Simulation summary

When SrLaGaO4 (space group I4mm) (in the SrLaAlO4 lattice) is calculated with DSH, the computed bandgap is 5.9 eV. We ran HSE06 on RbLaHgTe3 (space group Cmcm) and found that its computed bandgap is 1.8 eV.